Calculated properties

Formula; Space group; Case; Theory; Remark; Result
Cl3I4Nb3S; No. 156; -; r²SCAN+rVV10; -; "electron density-of-states effective mass 6.4 m₀; CB effective density of states at 300 K 4.1e+20 cm^-3; energy separation to the next conduction band 0.70 eV; effective mass of a hole (m*_h) 7.4 m₀; hole DOS effective mass 17 m₀; N_v at 300 K 1.7e+21 cm^-3"
Ba2IrO6Sr; No. 12; -; DFT (r2SCAN); -; "Ba-projected mean phonon frequency 87 cm^-1; Sr-projected mean phonon frequency 173 cm^-1; Ir-projected mean phonon frequency 200 cm^-1; O-projected mean phonon frequency 378 cm^-1"
GaS/ZrSSe van der Waals heterostructure; -; -; r²SCAN+rVV10; -; "binding energy per unit area 13.16 meV/Å²; interfacial distance 3.426 Å; interface dipole (ID) -0.097 eV"
F8GdLi2Nd; No. 82; -; DFT (r2SCAN); -; average volume per atom 12.7 Å³/atom
FeLi4NiO10Sc4; No. 15; -; r²SCAN+U; -; bulk modulus B_0 140 GPa
La3ZnGa; Fmmm; -; DFT (r2SCAN); -; average volume per atom 28.4 Å³/atom
Mn8Sn5Ti7; No. 119; -; DFT (r2SCAN); -; total magnetic moment per atom 0.79 μ_B/atom
zinc-blende AsGa; -; Cl_i, in the growth that favours it most; r²SCAN with HSE06 band edges; -; "formation energy E_f of the defect with charge +1 for a Fermi level at the top of the valence band 2.69 eV; formation energy E_f of the defect with charge -1 for a Fermi level at the top of the valence band 4.58 eV"
ZrNCl on HfSeS; -; -; r²SCAN+rVV10; -; "binding energy per unit area 12.83 meV/Å²; interfacial distance 3.347 Å; interface dipole (ID) -0.06 eV"
CoMo2Ti; No. 44; -; DFT (PBEsol); -; "electronic density of states near the Fermi level (within about 0.2 eV) 0.986 states/eV per atom; average electron speed at the Fermi level 2.906 10⁵ m/s; degree of spin polarisation around E_F -5.10 %; maximum local spin moment 1.079 μ_B"
LaS3U; No. 62; -; DFT (r2SCAN); -; density of states at the Fermi level with spin-orbit coupling 0.13 per eV per atom
tetragonal C2Sr; No. 139; -; DFT (r2SCAN); doubtful: it includes the strain energy of another functional's geometry; energy relative to the P-1 (form 1) phase -0.600 meV per atom